Computed values

We ran BEEF-vdW on α-calcium silicon nitride and found that its formation energy per atom is -1.20 eV per atom.

When SnWSSe3 (space group Pm) is calculated with HSE06 (remark: doubtful: it includes the strain energy of another functional's geometry), the formation energy per atom is -0.30 eV per atom.

We ran HSE06 on Zr2NiAs4 (space group P-4m2) and found that its formation energy per atom is -0.93 eV per atom.

We ran PBEsol on Hf3Nb2C4 (space group C2/m) and found that its formation energy per atom is -0.88 eV per atom.